Computed values

CaNiSi2 (R-3m, rhombohedral) was studied in PET-OMat-S (machine-learned potential), where its bulk modulus B_0 equals 80 GPa.

FeSe2 (Cmce) was studied in HSE, where its theoretical band gap equals 0.00 eV. When FeSe2 (orthorhombic, Pnnm) is measured, the band gap is 1.0 eV.

La2PtCuSn4 (Amm2, orthorhombic) was studied in r²SCAN, where its imaginary part of the interband dielectric function at 3 eV equals 15 and its imaginary part of the interband dielectric function at 5 eV equals 9.0.

antiperovskite Co3InN was studied in mTASK, where its net magnetization equals 0.65 μ_B/atom.

An O vacancy in anti-Ruddlesden-Popper Ba4Sb2O (I4/mmm, tetragonal) was studied in HSE (remark: further charges may be stable; The perfect crystal gains by a distortion that a defect or a carrier set off in another calculation, so it is probably unstable at 0 K, and these numbers are for the undistorted form), where its trap level E_t − E_v (+1/+2) equals 0.26 eV and its trap depth E_c − E_t (+1/+2) equals 0.89 eV.

Fe2Rh3 (I4/mmm, tetragonal) was studied in r²SCAN, where its avg. Bader vol. (Fe) equals 10.0 Å³ and its avg. Bader vol. (Rh) equals 16.1 Å³.

Within r²SCAN, Mg2Zn2CdS5 (Cm) is found to have a mean bond length at the Zn site for 4-fold coordination of 2.355 angstrom and a mean bond length at the Cd site for 4-fold coordination of 2.531 angstrom.

CaSc3S4 (Cmmm, orthorhombic) was studied in r²SCAN, where its Sc 3d PDOS per atom integrated over occupied states equals 1.9, its S 3p PDOS per atom integrated over occupied states equals 4.9 and its sulfur 3p band centre (filled states only, Fermi level at zero) equals -5.37 eV.

SiH3F (P2_1/c, monoclinic) was studied in r2SCAN+rVV10, where its EFG tensor eigenvalue V_zz for Si equals 7.90 ×10²¹ V/m², its asymmetry parameter of the electric field gradient at Si equals 0.07, its EFG tensor eigenvalue V_zz for F equals 11.6 ×10²¹ V/m² and its asymmetry parameter of the electric field gradient at F equals 0.05.

Within r2SCAN+U, SrCrSi4O10 (P4/ncc) is found to have a Sr root mean square displacement (1D RMSD) at 0 K of 0.042 angstrom, a Cr root mean square displacement (1D RMSD) at 0 K of 0.043 angstrom, a Si root mean square displacement (1D RMSD) at 0 K of 0.042 angstrom and an O root mean square displacement (1D RMSD) at 0 K of 0.064 angstrom.

Na3Ag3W2O6F6 (R-3, rhombohedral) was studied in r²SCAN, where its elastic tensor component C11 equals 88.0 GPa, its elastic tensor component C12 equals 52.8 GPa, its elastic tensor component C13 equals 41.4 GPa, its elastic tensor component C33 equals 75.3 GPa, its elastic tensor component C44 equals 12.2 GPa and its elastic tensor component C14 equals 2.2 GPa.

Within HSE, Ba2BiAlS5 (Pnma, orthorhombic) is found to have a theoretical band gap of 3.32 eV.

Within r²SCAN, TiTa5Ru6 (Immm, orthorhombic) is found to have an EFG tensor eigenvalue V_zz for Ti of 1.48 ×10²¹ V/m², an asymmetry parameter of the electric field gradient at Ti of 0.61, a magnitude of e²qQ/h at the Ti site of 8.85 MHz and a highest nuclear quadrupole resonance frequency of titanium of 1.82 MHz.

Within r²SCAN, ScRuIn (I4mm) is found to have a bulk modulus B_0 of 125 GPa.

PrNi2B2C (I4/mmm) was studied in r²SCAN, where its shear modulus μ equals 76.4 GPa, its Young's modulus of elasticity equals 201 GPa, its Poisson's ratio σ equals 0.31, its density equals 7.08 g/cm³, its bulk modulus equals 180 GPa and its A^U equals 0.36.

Within r²SCAN, SrMg4S2O3 (Cm, monoclinic) is found to have a volume per atom of 16.0 Å³ per atom.

At (Cmcm, orthorhombic) (spin-unpolarized) was studied in r2SCAN+rVV10, where its density equals 7.71 g/cm³.

Within r2SCAN+rVV10, BaInBi4 (F-43m, cubic) is found to have an imaginary part of the interband dielectric function at 0.5 eV of 158, an imaginary part of the interband dielectric function at 0.75 eV of 68, an imaginary part of the interband dielectric function at 1 eV of 37, an imaginary part of the interband dielectric function at 1.25 eV of 24, an imaginary part of the interband dielectric function at 1.5 eV of 22 and an imaginary part of the interband dielectric function at 2 eV of 18.

Within r2SCAN+SOC, perovskite LaWN3 (remark: The undoped crystal's own electrons and holes change the coefficient by 10 μV/K or more up to 10¹⁸ per cm³ at 900 K, and the second set's often at heavier doping and lower temperature too. Those values hang on the gap, and on giving electrons and holes the same relaxation time. r2SCAN usually makes a gap too narrow. HSE06 gives these bands a gap of 1.91 eV) is found to have an undoped conductivity σ divided by scattering time τ at 900 K of 0.0050 ×10¹⁸ per Ω m s.

Within r2SCAN+SOC, electrons as charge carriers in Sn4GeSe5 (I4, tetragonal) (remark: The undoped crystal's own electrons and holes change the coefficient by 10 μV/K or more up to 10¹⁹ per cm³ at 600 K and up to 10²⁰ at 900 K, and the second set's often at heavier doping and lower temperature too. Those values hang on the gap, and on giving electrons and holes the same relaxation time. r2SCAN usually makes a gap too narrow. HSE06 gives these bands a gap of 0.34 eV) is found to have a Seebeck coefficient (1e+18 cm⁻³ doping, 300 K) of -431 μV/K, a Seebeck coefficient (1e+19 cm⁻³ doping, 300 K) of -241 μV/K, a Seebeck coefficient (1e+20 cm⁻³ doping, 300 K) of -76 μV/K and a Seebeck coefficient (1e+21 cm⁻³ doping, 300 K) of -26 μV/K.

Ti5WZn2 (I4/mmm, tetragonal) was studied in r²SCAN, where its elastic tensor component C11 equals 211 GPa, its elastic tensor component C12 equals 76.0 GPa, its elastic tensor component C13 equals 107 GPa, its elastic tensor component C33 equals 164 GPa, its elastic tensor component C44 equals 53.6 GPa and its elastic tensor component C66 equals 22.0 GPa.

Within r²SCAN, Pt2B (Pnma, orthorhombic) is found to have a N(E_F) of 0.31 per eV per atom.

Within r²SCAN, PdAuAl2 (P4/mmm, tetragonal) is found to have a volume per atom of 15.1 Å³ per atom.

Within r2SCAN+U, Sr4CuZnW2O12 (P4/m, tetragonal) is found to have a hull distance of 11 meV atom⁻¹ and a density of 6.93 g/cm³.